DFT results

We ran r2SCAN on hexagonal Y2CTe (P6_3/mmc) and found that its volume of the unit cell (Z = 2) is 179.8 Å³ and its volume per atom is 22.48 Å³.